Simulation summary

Calculations on Cu3SbSe4 [I-42m] with DFT (PBEsol) yield a density of electronic states g(E) within roughly 0.4 eV on either side of the Fermi level of 0.389 states/eV per atom. With r2SCAN meta-GGA, we obtain for AgNi3O [Pm-3m, #221] a lightness (L*) of 70, a CIE 1976 a* coordinate of 2, a color parameter b* of -2 and a chroma C* of 3. With r2SCAN+U+rVV10, we obtain for Cu2Ag2Cl7 [P-1, #2] a zz component of the Ag electric-field-gradient tensor in its principal axis system of -1.81 ×10²¹ V/m², a η of the EFG at Ag of 0.49, a zz component of the Cu electric-field-gradient tensor in its principal axis system of 15.5 ×10²¹ V/m², a η of the EFG at Cu of 0.75, a modulus of the copper nuclear quadrupole coupling e²Qq/h of 82.2 MHz and a Cu NQR frequency ν_NQR (highest line) of 44.8 MHz. Calculations on interstitial Ca in Ca2ZrO4 [Pbam] with r2SCAN with HSE06 band edges (remark: further charges may be stable) yield an unpaired electron number in the q = +2 state of 0.00, an unpaired electron number in the q = +1 state of 1 and an unpaired electron number in the q = 0 state of 0.00. Calculations on hole transport in Cd2HgMgSe4 [I-42m, #121] with HSE06 + spin-orbit coupling yield a maximum S²σ/τ at 300 K of 7.1 ×10¹⁰ W/(m K² s), a maximum S²σ/τ at 600 K of 24 ×10¹⁰ W/(m K² s) and a maximum S²σ/τ at 900 K of 46 ×10¹⁰ W/(m K² s). With r2SCAN meta-GGA, we obtain for the (110) surface of Be2C [Fm-3m] (ending in Be2C over Be2C) a displacement of surface beryllium atoms away from the middle of the slab of -0.06 Å and a displacement of surface carbon atoms away from the middle of the slab of -0.06 Å. With r2SCAN meta-GGA, we obtain for CsCl-type CuSc a magnetization M of 0.0 μB/atom. With HSE06 hybrid DFT, we obtain for Au2CeK2Se4 [C2/m, #12] a calculated Eg of 0.9 eV.